With r2SCAN meta-GGA, we obtain for Cu3Pt2Y [Imm2, #44] a modulus of rigidity of 54.1 GPa, a Young's modulus (Y) of 144 GPa, a Poisson's ratio σ of 0.33, a density of 11.7 g/cc, a bulk modulus of 141 GPa and an elastic anisotropy (universal index) of 0.66.